First-principles data

When n-type conduction in AsGaGeS [P3m1] is calculated with HSE06 + SOC, the Seebeck coefficient S at T = 600 K and doping concentration 1e+18 cm⁻³ is -622 μV/K, the Seebeck coefficient S at T = 600 K and doping concentration 1e+19 cm⁻³ is -426 μV/K, the Seebeck coefficient S at T = 600 K and doping concentration 1e+20 cm⁻³ is -244 μV/K and the Seebeck coefficient S at T = 600 K and doping concentration 1e+21 cm⁻³ is -95 μV/K.

When La7Rh5 [Cm] is calculated with anisotropic Eliashberg theory in PBEsol, the superconducting critical temperature T_c (anisotropic Migdal–Eliashberg) is 1.6 K.

We ran r²SCAN+rVV10 with HSE06 band edges on Co on Mg's site in MgZnSe2 [Pmn21] (in the growth that favours it most) and found that its ΔE_f(q = +2) with the Fermi energy at the VBM is 0.61 eV, its ΔE_f(q = +1) with the Fermi energy at the VBM is -0.04 eV, its ΔE_f(q = 0) with the Fermi energy at the VBM is 0.14 eV and its ΔE_f(q = -1) with the Fermi energy at the VBM is 2.82 eV.

We ran r²SCAN+rVV10 with HSE06 band edges on potassium iodide (110) with a tetragonal barium titanate (110) overlayer and found that its barrier height for holes going from BaTiO3 to KI is -0.808 eV and its barrier height for electrons going from KI to BaTiO3 is -2.23 eV.

We ran HSE06 hybrid DFT on I vacancy in alpha-ZrI2 [P21/m] (site 2e at 0.1 0.25 0.11) and found that its (+1/0) donor level above the valence band is 0.12 eV and its (+1/0) donor level below the conduction band is 0.53 eV.

When C14H18N2O3S [P-1] is calculated with HSE06 hybrid DFT, the calculated smallest direct gap is 3.61 eV and the calculated band gap including spin-orbit coupling is 3.60 eV.

We ran r²SCAN + SOC on holes in Ir2S3 [Pbcn] (remark: The undoped crystal's own electrons and holes change the coefficient by 10 μV/K or more up to 10¹⁸ per cm³ at 900 K, and the second set's often at heavier doping and lower temperature too. Those values hang on the gap, and on giving electrons and holes the same relaxation time. r2SCAN usually makes a gap too narrow) and found that its Seebeck coefficient S at room temperature and doping concentration 1e+18 cm⁻³ is 484 μV/K, its Seebeck coefficient S at room temperature and doping concentration 1e+19 cm⁻³ is 290 μV/K, its Seebeck coefficient S at room temperature and doping concentration 1e+20 cm⁻³ is 125 μV/K and its Seebeck coefficient S at room temperature and doping concentration 1e+21 cm⁻³ is 73 μV/K.

We ran revTPSS on La3Se4 [I-43d] and found that its longitudinal sound speed is 4.12 km s⁻¹, its shear-wave speed is 2.17 km s⁻¹ and its θ_Debye is 243 K. Experiment gives La3Se4 (I-43d) a Debye temperature of 195 K (calorimetric).

When the point defect Br_Se in B4Ba2Se13 [P2_1/c] (Wyckoff position 4e (0.46, 0.23, 0.94), at the chemical potential limit most favorable to the defect) is calculated with r²SCAN with HSE06 band edges, the ΔE_f(q = +1) with the Fermi energy at the VBM is 0.56 eV, the ΔE_f(q = 0) with the Fermi energy at the VBM is 1.34 eV and the ΔE_f(q = -1) with the Fermi energy at the VBM is 2.25 eV.

When BrCl2Np [Cc] is calculated with r²SCAN+U, the abs(m_spin) on Np (SOC) is 3.58 Bohr magnetons and the net spin moment with SOC is 3.88 μB per formula unit.

When n-type conduction in AsBaMgPSr [Cmc2_1] is calculated with HSE06 + SOC, the Seebeck coefficient S at room temperature and doping concentration 1e+18 cm⁻³ is -392 μV/K, the Seebeck coefficient S at room temperature and doping concentration 1e+19 cm⁻³ is -202 μV/K, the Seebeck coefficient S at room temperature and doping concentration 1e+20 cm⁻³ is -63 μV/K and the Seebeck coefficient S at room temperature and doping concentration 1e+21 cm⁻³ is -34 μV/K.

When In on Cd's site in HgCd3S4 [P-43m] is calculated with HSE06 hybrid DFT, the (+1/0) donor level above the valence band is 1.65 eV and the (+1/0) donor level below the conduction band is 0.01 eV.

We ran r2SCAN meta-GGA on Bi2(SO4)3 [C2/c] and found that its O a-axis RMS displacement at 298 K is 0.128 Å, its root-mean-square displacement of oxygen atoms along b at 298 K is 0.130 Å and its rms displacement of O along c at 298 K is 0.130 Å.

When Mg2Rh3Al9 [C2/c] is calculated with r2SCAN meta-GGA, the nearest-neighbour Rh–Al distance is 2.50 Å and the nearest-neighbour Mg–Al distance is 2.96 Å.

When Al2GaY [P4/mmm] is calculated with r2SCAN meta-GGA, the calculated energy gap is 0.00 eV.

We ran r2SCAN meta-GGA on Nb2CoPd [P4/mmm] and found that its volume is 15.2 A^3/atom.

When Co3Nb2Pt [R-3m] is calculated with WC, the density of electronic states g(E) within roughly 0.2 eV on either side of the Fermi level is 1.506 states/eV per atom.

When the (001) surface of AgRuO4 [I41/a] (ending in 2 O over AgRu, pattern: 1 of 2 that end so) is calculated with r2SCAN meta-GGA, the work function Φ is 5.90 eV.

When Ga5Ti4Zn [P4/m] is calculated with r2SCAN meta-GGA, the formation energy is -0.47 eV atom⁻¹.

We ran r2SCAN meta-GGA on MgO6Ta2 [Pmn2_1] and found that its electron–LO-phonon coupling constant α_e is 2.37, its electron-polaron binding energy E_b is 200 meV and its ⟨ħω_LO⟩ is 82 meV.

We ran SCAN on AsIn3PSb [Pm] (remark: doubtful: it includes the strain energy of another functional's geometry) and found that its formation energy is -0.25 eV atom⁻¹.

When FK3O4Se [I4/mcm] is calculated with r2SCAN meta-GGA, the static relative permittivity is 7.3.

We ran r²SCAN+rVV10 on Br2F5 [P-1] and found that its E_above_hull is 44 meV atom⁻¹, its cohesive energy per atom is 1.93 eV atom⁻¹ and its crystal density is 3.60 g/cm³.

When F5Mn3O [C2/m] is calculated with r²SCAN+U, the K_0 is 101 GPa.